Crystal; Symmetry; Theory; Reuss bulk modulus K_R at 300 K (r2SCAN) [GPa]
IrOs11Si12; P1, no. 1; r2SCAN, Reuss's bound at 300 K; 206.7
hafnon (HfSiO4); -; r2SCAN, Reuss's bound at 300 K; 229.1